DFT results

At the DFT-PBEsol level, NbAl3CN3 (space group P3m1) shows a unit cell volume of 75.29 Å³ and a number of formula units Z of 1.
According to PBEsol+U, Zr3MnO (space group Pm-3m) (remark: doubtful) has a unit cell volume of 87.15 Å³ and a number of atoms in the cell of 5.
At the DFT (r2SCAN) level, β-OsP4 (space group P-1) shows a unit cell volume of 235.1 Å³ and a number of formula units Z of 3.
At the DFT (LDA) level, Ca6SiGeN2 (space group Fm-3m) shows a unit cell volume of 826.1 Å³ and a number of atoms in the cell of 40.
According to DFT (r2SCAN), TaReB (space group Ima2) has a unit cell volume of 149.8 Å³, a number of formula units Z of 4 and a volume per atom of 12.48 Å³.
At the r2SCAN+D4 level, Zr5As2Te4 (space group C2/m) shows a unit cell volume of 547.4 Å³, a number of formula units Z of 2 and a volume per atom of 24.88 Å³.
According to rSCAN, Ba2SbCl (space group R-3m) has a unit cell volume (hexagonal axes, Z = 3) of 481.7 Å³.
According to DFT-PBE, Pb2SnTiO6 (space group Fm-3m) has a unit cell volume of 530.4 Å³, a number of formula units Z of 4 and a volume per atom of 13.26 Å³.
According to DFT-PBEsol, Cd3Se2Te (space group P3m1) has a unit cell volume of 180.9 Å³ and a number of formula units Z of 1.
At the hybrid DFT (HSE06) level, Mg3Zn3Te4Se2 (space group P-4m2) shows a unit cell volume (12 atoms) of 346.2 Å³.
According to DFT-PBEsol, CdBe4S2Se3 (space group Imm2) has a unit cell volume of 351.7 Å³ and a number of formula units Z of 2.
At the PET-MAD-S 1.6 (machine-learned potential) level, Hg4ZnSeTe4 (space group Cm) shows a unit cell volume (20 atoms) of 654.2 Å³ and a volume per atom of 32.71 Å³.
According to hybrid DFT (HSE06), TlBiTe2 (space group R3m) has a unit cell volume (hexagonal axes, 12 atoms) of 431.8 Å³.
According to DFT-PBEsol, NaAgCl2 (space group R-3m) has a unit cell volume (hexagonal axes) of 252.5 Å³ and a number of formula units Z of 3.
According to DFT (r2SCAN), NaBa2NbO4(O2) (space group Amm2) has a unit cell volume (20 atoms) of 308.2 Å³ and a volume per atom of 15.41 Å³.
At the DFT (r2SCAN) level, Na2B5C2N3 (space group C2) shows a unit cell volume (Z = 2) of 262.3 Å³.